crystal & space group & theory & result \\
\hline
GaIn₅P₃Sb₃ & P3m1 & AM05 & cell volume V (12 atoms) 349.6 Å³ \\
AgAuBaGe₂ & I4̄m2 & r2SCAN & cell volume V 228.3 Å³; number of atoms in the cell 10; volume per atom 22.83 Å³ \\
BaMg2AgIn & Fmm2 & PBEsol & cell volume V (Z = 4) 548.4 Å³; volume per atom 27.42 Å³ \\
SbSc & P6₃/mmc & OFR2 & cell volume V (Z = 2) 101.4 Å³ \\